First-principles data

formula  symmetry  functional  result
Sc2Ni4Ga3  Cmce  r²SCAN  energy above hull 40 meV/atom; cohesive energy 4.47 eV/atom; states at Fermi level 0.54 per eV per atom; unenhanced Sommerfeld coefficient 11.43 mJ/(mol K²); density 6.95 g/cm³
LaAuGa  C2/m, #12  r²SCAN  energy above hull 44 meV/atom; cohesive energy 4.26 eV/atom; states at Fermi level 0.54 per eV per atom; unenhanced Sommerfeld coefficient 3.84 mJ/(mol K²); density 9.54 g/cm³; formation energy with spin-orbit coupling -0.881 eV/atom
SrNiPdZn  R3m, #160  r²SCAN  energy above hull 72 meV/atom; cohesive energy 3.37 eV/atom; states at Fermi level 0.38 per eV per atom; unenhanced Sommerfeld coefficient 3.60 mJ/(mol K²); density 6.38 g/cm³
AgCo2S4  Fd-3m, #227  r²SCAN  energy above hull 29 meV/atom; cohesive energy 3.85 eV/atom; states at Fermi level 0.56 per eV per atom; unenhanced Sommerfeld coefficient 9.24 mJ/(mol K²); density 5.14 g/cm³
DyNi2P2  I4/mmm, #139  r²SCAN  energy above hull 0.0 meV/atom; states at Fermi level 0.30 per eV per atom; unenhanced Sommerfeld coefficient 3.55 mJ/(mol K²); density 8.20 g/cm³
Ti4CrIr3  P4/mmm, #123  r²SCAN  energy above hull 76 meV/atom; cohesive energy 6.16 eV/atom; states at Fermi level 0.79 per eV per atom; unenhanced Sommerfeld coefficient 14.96 mJ/(mol K²); density 11.66 g/cm³; formation energy with spin-orbit coupling -0.709 eV/atom
RhPt3Sb8  R-3, #148  r²SCAN  energy above hull 23 meV/atom; cohesive energy 4.07 eV/atom; states at Fermi level 0.27 per eV per atom; unenhanced Sommerfeld coefficient 7.6 mJ/(mol K²); density 10.12 g/cm³; formation energy with spin-orbit coupling -0.489 eV/atom
Y2Mn3Si5  P4/mnc, #128  r²SCAN  energy above hull 0.0 meV/atom; cohesive energy 4.71 eV/atom; states at Fermi level 0.41 per eV per atom; unenhanced Sommerfeld coefficient 9.5 mJ/(mol K²); density 5.16 g/cm³
Ca2PdSn2  P4/mbm  r²SCAN  energy above hull 89 meV/atom; cohesive energy 3.68 eV/atom; states at Fermi level 0.24 per eV per atom; unenhanced Sommerfeld coefficient 2.85 mJ/(mol K²); density 5.52 g/cm³; formation energy with spin-orbit coupling -0.720 eV/atom
ordered Sr0.05Ca0.95  P4/mmm, #123  r²SCAN  energy above hull 3 meV/atom; cohesive energy 2.07 eV/atom; states at Fermi level 1.24 per eV per atom; unenhanced Sommerfeld coefficient 2.92 mJ/(mol K²); density 1.61 g/cm³
TiMoB3  Cmcm, #63  r²SCAN  energy above hull 16 meV/atom; cohesive energy 6.64 eV/atom; states at Fermi level 0.30 per eV per atom; unenhanced Sommerfeld coefficient 3.50 mJ/(mol K²); density 6.36 g/cm³
YNiRhGe2  I-4m2, #119  r²SCAN  energy above hull 42 meV/atom; cohesive energy 5.19 eV/atom; states at Fermi level 0.49 per eV per atom; unenhanced Sommerfeld coefficient 5.80 mJ/(mol K²); density 7.85 g/cm³
ZrTi2Al  Amm2, #38  r²SCAN  energy above hull 49 meV/atom; cohesive energy 4.91 eV/atom; states at Fermi level 0.55 per eV per atom; unenhanced Sommerfeld coefficient 5.16 mJ/(mol K²); density 4.88 g/cm³
Ca2Ag3Ga4Al  P-4m2  r²SCAN  energy above hull 61 meV/atom; cohesive energy 3.10 eV/atom; states at Fermi level 0.41 per eV per atom; unenhanced Sommerfeld coefficient 9.7 mJ/(mol K²); density 5.82 g/cm³
BaIrGa3  Imma, #74  r²SCAN  energy above hull 0.0 meV/atom; cohesive energy 4.13 eV/atom; states at Fermi level 0.27 per eV per atom; unenhanced Sommerfeld coefficient 3.15 mJ/(mol K²); density 8.06 g/cm³; formation energy with spin-orbit coupling -0.589 eV/atom
AgPdTe3  P-1, #2  r2SCAN+rVV10  energy above hull 57 meV/atom; cohesive energy 3.20 eV/atom; states at Fermi level 0.37 per eV per atom; unenhanced Sommerfeld coefficient 4.40 mJ/(mol K²); density 7.64 g/cm³; formation energy with spin-orbit coupling -0.174 eV/atom